First-principles data

Within r²SCAN, Lu4Te3O4 [C2/m] is found to have a volume of the unit cell of 434.4 Å³ and a number of atoms in the cell of 22.
K2NaScBr6 [R3] was studied in r²SCAN, where its volume of the unit cell (hexagonal axes) equals 963.6 Å³ and its number of atoms in the cell equals 30.
Hf1 O8 Ti1 W2 [Imm2] was studied in GGA-PBEsol, where its volume of the unit cell (24 atoms) equals 271.0 Å³.
Ag2 Ba1 S2 Se1 Si1 Te1 [Cm] was studied in SevenNet-0 (machine-learned potential), where its volume of the unit cell equals 431.1 Å³ and its number of formula units Z equals 2.
Within r2SCAN+rVV10, Ag1 Sn4 Te5 [I4/mmm] is found to have a volume of the unit cell of 598.4 Å³ and a number of atoms in the cell of 20.
Within r²SCAN, Hf1 Te1 [I41md] is found to have a volume of the unit cell (8 atoms) of 188.0 Å³.
Within r2SCAN+rVV10, Ba1 Bi2 Cs2 Sr1 [P-4m2] is found to have a volume of the unit cell of 309.4 Å³, a number of atoms in the cell of 6 and a volume per atom of 51.57 Å³.
tripotassium hydrogen diselenate [C2/m] was studied in r²SCAN, where its volume of the unit cell equals 431.7 Å³ and its number of atoms in the cell equals 28.
Rh1 Ta1 [P4/mmm] was studied in r2SCAN+rVV10, where its volume of the unit cell equals 30.94 Å³ and its number of formula units Z equals 1.
Ge1 La2 Mg1 [P4/mmm] was studied in r²SCAN, where its volume of the unit cell (Z = 1) equals 114.4 Å³.
Within PET-OMAD-S (machine-learned potential), Co1 Ni4 Pd1 Pt2 Si4 [Pmm2] is found to have a volume of the unit cell (12 atoms) of 144.8 Å³.
Within r²SCAN, In3Ga3P2As4 [C222] is found to have a volume of the unit cell of 590.7 Å³ and a number of atoms in the cell of 24.